formula	space group	method	result
SrSi4O9	P-6c2	r²SCAN	unit cell volume (28 atoms) 333.9 Å³
BaSrHgGe	P-43m	SevenNet-l3i5 (machine-learned potential)	volume of the conventional unit cell (16 atoms) 532.5 Å³